Calculations on the RuSbAs (100) surface (Pmn2₁, No. 31) (top layer RuSbAs, then RuSbAs) with r²SCAN yield a work function of 4.46 eV.
With HSE06, we obtain for the La₂Co₂Ge₂N (010) surface (C2/m, No. 12) (5.9 Å film) a work function of 3.65 eV.
Calculations on the TiCoB₃ (110) surface (Cmcm, No. 63) (top layer Ti, then Co) with r²SCAN yield a work function of 3.94 eV.
With r²SCAN, we obtain for the Mn₂Ge (10-10) surface (P6₃/mmc, No. 194) (top layer a half-occupied layer of MnGe, then MnGe and 2 Mn) a work function of 4.11 eV.
Calculations on an ultrathin sheet of V₂MoSe₆ (C2/m, No. 12) (2 layers) with HSE06+D3(BJ) yield a work function of 5.27 eV.
With r²SCAN, we obtain for the NbMo₇ (100) surface (P4/mmm, No. 123) (top layer 4 Mo, then NbMo₃) a work function of 4.52 eV.
With r²SCAN, we obtain for the (103) surface of YCu2Sn2 (P4/nmm) a work function of 4.28 eV.
With r2SCAN+rVV10, we obtain for the Ti₃C₂S (0001) surface (P6₃/mmc, No. 194) a work function of 5.23 eV.
Calculations on the ScPd₂ (112) surface (I4/mmm, No. 139) with r²SCAN yield a work function of 3.81 eV.
With LDA, we obtain for the TaNiAl₂ (110) surface (P4/mmm, No. 123) (10.0 Å film) a work function of 4.57 eV.
With r²SCAN, we obtain for the (10-10) surface of Ba5Cr5O14 (P-3m1) (ending in O (out of Ba2CrO2) over Ba2CrO (out of Ba2CrO2) and O) a work function of 3.32 eV.
With HSE06, we obtain for the NbCoAl (010) surface (Pnma, No. 62) (5.8 Å film) a work function of 4.65 eV.
With r²SCAN, we obtain for the Sc₅Bi₃S (0001) surface (P6₃/mcm, No. 193) (top layer Sc₃Bi₃, then Sc₂S) a work function of 3.64 eV.
Calculations on the (100) surface of Mn3P (I-4) (8.8 Å film) with r²SCAN (remark: doubtful) yield a work function of 3.93 eV.
With TM, we obtain for the (100) surface of Sr2In3Bi2 (C2/m) (11.2 Å film) a work function of 3.62 eV.
Calculations on the DyNiSi₂ (100) surface (Cmcm, No. 63) (no spin) with r²SCAN yield a work function of 4.21 eV.
With GGA-PBEsol, we obtain for the Ag₂CuSnTe₄ (100) surface (I-42m, No. 121) (9.2 Å film) a work function of 4.82 eV.
With r²SCAN, we obtain for the PtHg₄ (110) surface (Im-3m, No. 229) (top layer a half-occupied layer of Hg, then PtHg₂) a work function of 3.99 eV.
Calculations on the TiMo (100) surface (Pmmn, No. 59) (8.9 Å film) with HISS yield a work function of 4.60 eV.
Calculations on the L12 Ti₃Hg (110) surface (top layer 2 Ti, then TiHg) with r²SCAN yield a work function of 3.48 eV.
With r²SCAN, we obtain for the (100) surface of TaMnP (Pnma) (ending in half a plane of Ta over Ta) a work function of 4.02 eV.
With r²SCAN, we obtain for the Sc₂Ir₅GeB₂ (110) surface (P4/mbm, No. 127) a work function of 4.48 eV.
With r²SCAN, we obtain for the SrPd₄Si₂ (211) surface (P4₂/mnm, No. 136) a work function of 3.50 eV.
Calculations on the Heusler Co₂NbAl (211) surface (Fm-3m, No. 225) with r²SCAN yield a work function of 3.91 eV.